Simulation summary

Formula & Symmetry & Theory & Result \\
\hline
LiAuO2 & Cmcm & PBEsol+D3(BJ) & unit cell volume 189.5 Å³; number of formula units Z 4 \\
Sc₄P₂SbAsO₁₆ & Immm, orthorhombic & DFT-PBEsol & unit cell volume (48 atoms) 497.6 Å³ \\
YScS2 & P4/mmm & DFT-PBEsol & unit cell volume (4 atoms) 75.57 Å³ \\
WMoTe₄ & Cm, monoclinic & rev-vdW-DF2 & unit cell volume (12 atoms) 307.0 Å³ \\